| compound | symmetry | system | measured | theory | remark | result |
|---|---|---|---|---|---|---|
| gadolinium indium oxide Gd3In5O12 | P-3m1 | - | - | r²SCAN | - | formation energy -2.43 eV/atom |
| AlSiS | R-3m | +1.5% biaxial strain in the (0001) plane | - | PBEsol on HSE06 bands + SOC | doubtful | electron mobility at 300 K (mean over directions) 55.14 cm²/(V s); electron mobility at 300 K (normal to the strained plane) 37.38 cm²/(V s); hole mobility at 300 K (normal to the strained plane) 0.151 cm²/(V s) |
| Sn2SeS3 | Cm | - | - | r²SCAN+rVV10 | - | bulk modulus 34 GPa |
| LiNa2SbSe4 | I-4 | lattice parameters set to Na2LiPSe4 values | - | HSE | - | calculated band gap 2.17 eV |
| calcium scandium zirconium oxide CaSc2ZrO6 | R-3 | - | - | HSE | without LO-TO splitting | highest zone-center phonon frequency 637 cm-1 |
| C11H10ClNO3 | P21 | - | - | r²SCAN+rVV10 shifted to the HSE06 gap | - | calculated onset above band gap 0.00 eV; onset of direct absorption at 10 per μm 3.69 eV; direct absorption at 589 nm 0.00 per μm; efficiency of an ideal solar cell 0.5 μm thick by direct absorption 0.6 % |
| BiY6P2Te3 | C2/m | - | - | r²SCAN+rVV10 | - | permittivity at 633 nm (ε1) 6.3; permittivity at 633 nm (ε2) 7.2 |
| BiAgOS | P4/nmm | p-type carriers | - | r²SCAN + SOC | The undoped crystal's own electrons and holes change the coefficient by 10 μV/K or more up to 10¹⁸ per cm³ at 600 K and up to 10¹⁹ at 900 K, and the second set's often at heavier doping and lower temperature too. Those values, of which some even have their sign reversed, hang on the gap, and on giving electrons and holes the same relaxation time. r2SCAN usually makes a gap too narrow. HSE06 gives these bands a gap of 1.12 eV | Seebeck coefficient at 900 K (doping 1e+19 per cm³) 479 μV/K; Seebeck coefficient at 900 K (doping 1e+20 per cm³) 350 μV/K; Seebeck coefficient at 900 K (doping 1e+21 per cm³) 168 μV/K |
| P31c Si3N4(10-10) on Fd-3m Si(110) | - | - | - | r²SCAN+rVV10 | - | work of separation 3.09 J/m²; shortest distance across 1.70 Å; interface dipole -1.25 eV |
| Si3C2S2 | P-4m2 | - | - | r²SCAN+rVV10 | - | bulk modulus 65 GPa |
| Cu6TaNbSe8 | F-43m | - | - | r²SCAN | - | strongest infrared line 281 cm-1; strongest infrared line's intensity 200 km/mol; total infrared intensity 421 km/mol; highest polar longitudinal frequency 321 cm-1 |
| ScIn2Te2S2 | Cm | - | - | HSE | - | calculated band gap 0.00 eV |
| zinc gallium oxide ZnGa2O4 | Cmcm | - | ZnGa2O4 (Fd-3m): density 6.15 g/cm³ | r²SCAN | - | density 6.697 g/cm³; mean distance to the nearest neighbour 1.979 Å; lattice constant a 2.882 Å; lattice constant b 9.543 Å; lattice constant c 9.695 Å; mean distance from the Ga site to its 6 nearest neighbours 2.003 Å |
| Ca4GeP4 | P42/nmc | - | - | r²SCAN + SOC | The undoped crystal's own electrons and holes change the coefficient by 10 μV/K or more up to 10¹⁹ per cm³ at 600 K and up to 10²⁰ at 900 K, and the second set's often at heavier doping and lower temperature too. Those values, of which some even have their sign reversed, hang on the gap, and on giving electrons and holes the same relaxation time. r2SCAN usually makes a gap too narrow. HSE06 gives these bands a gap of 0.79 eV | undoped carriers of each sign (300 K) 8.3e+15 per cm³; undoped carriers of each sign (600 K) 1.3e+18 per cm³; undoped carriers of each sign (900 K) 9.8e+18 per cm³ |
| La3TeS2 | P-3m1 | - | - | r²SCAN+rVV10 | - | unscreened plasma energy of free electrons 3.73 eV; lowest plasmon 11.48 eV; plasmonic quality −ε1/ε2 at 633 nm 0.77; sunlight absorbed by an opaque piece 46 %; daylight through a 10 nm film 76 %; width of hyperbolic range 0.00 eV |
| cesium zirconium fluoride Cs2ZrF6 | P-3m1 | fluorine vacancy | - | r²SCAN with HSE06 band edges | - | transition level above valence band (+1/0) 7.13 eV; transition level below conduction band (+1/0) 2.09 eV; transition level above valence band (0/-1) 8.62 eV; transition level below conduction band (0/-1) 0.60 eV |